DFT results

r²SCAN run on Cr₃Mo₂V₄ (space group P3̄m1, no. 164) finished: 11 component of the elastic stiffness tensor in Voigt notation = 250 GPa, 12 component of the elastic stiffness tensor in Voigt notation = 92.4 GPa, 13 component of the elastic stiffness tensor in Voigt notation = 98.7 GPa, 33 component of the elastic stiffness tensor in Voigt notation = 193 GPa, 44 component of the elastic stiffness tensor in Voigt notation = 109 GPa, 14 component of the elastic stiffness tensor in Voigt notation = 26.7 GPa
r²SCAN run on Fe₄ZrMg (space group F4̄3m, no. 216) finished: D_calc = 6.52 g/cm^3, cohesive energy per atom = 4.38 eV per atom, DOS at the Fermi level = 1.089 per eV per atom
PET-MAD, by classical dynamics run on CaK₂Br₄ (space group Pbam, no. 55), element: Br, temperature: 600, vacancies: 2 finished: log₁₀ D_tr of Br (or upper bound) at 600 K for a vacancy fraction of 2% on its sublattice (universal-potential MD) = -7.57 cm²/s, log σ_ion (or upper bound) for Br from uMLIP MD at T = 600 K and 2% Br-site vacancy concentration = -2.91 S/cm, activation energy of bromine self-diffusion with 2% vacancies on the bromine sublattice from molecular dynamics with a universal machine-learning interatomic potential = 0.43 eV
r²SCAN run on AlGa₂Au₆ (space group C2/m, no. 12) finished: plasma frequency = 6.68 eV, r.m.s. Fermi speed = 9.75 ×10⁵ m/s, ρλ = 11.2 ×10⁻¹⁶ Ω m², ω_p,min = 6.15 eV, ħω_p (max) = 7.29 eV, resistivity–mean free path product along the best axis = 9.59 ×10⁻¹⁶ Ω m²